First-principles data

Formula  Symmetry  Theory  Remark  Result
Nb$_{16}$V$_{15}$TeO$_{80}$  Cm  DFT-r2SCAN  -  unit cell volume (224 atoms) 3705 Å³
LiAgGa$_2$Te$_4$  I-4  Hartree-Fock  -  unit cell volume (16 atoms) 534.3 Å³; volume per atom 33.40 Å³
NaCo4O8  I4/m  DFT-r2SCAN  -  conventional cell volume (26 atoms) 244.7 Å³
Mn$_4$SiSb$_2$  I4/mcm  DFT-r2SCAN  -  volume of the unit cell 492.5 Å³; number of atoms in the cell 28
GaAl2N3  P63mc  DFT-r2SCAN  -  cell volume V 128.9 Å³; number of atoms in the cell 12
hcp yttrium  P6$_3$/mmc  DFT (LDA)  -  volume of the conventional unit cell (2 atoms) 59.88 Å³
C$_{10}$H$_7$Br$_5$O  P-1  r2SCAN+rVV10  -  conventional cell volume 649.1 Å³; number of formula units Z 2
antimony selenide  Pnma  PET-OMat-S+D3(BJ) (machine-learned potential)  -  cell volume (Z = 4) 528.2 Å³
In3GaSeS3  Pm  DFT-r2SCAN  -  unit-cell volume 197.8 Å³; number of atoms in the cell 8
Si$_5$C$_3$  P-43m  Tersoff (force field)  -  unit cell volume 99.70 Å³; number of atoms in the cell 8
SnCdSSe  R3m  DFT-PBEsol  -  volume of the unit cell (hexagonal axes, Z = 3) 277.2 Å³; volume per atom 23.10 Å³
β-tetrathiafulvalene (C$_6$H$_4$S$_4$)  -  HSE06+D3(BJ)  doubtful: the cell isn't fully relaxed  unit cell volume (Z = 4) 787.7 Å³; volume per atom 14.07 Å³